Computed values

Calculations on rhombohedral B₂CV₆ (No. 148) with SCAN (remark: doubtful: it includes the strain energy of another functional's geometry) yield a CV₂–BV₂ mixing energy (P3̄m1 endmembers as reference) of 5.550 meV atom⁻¹.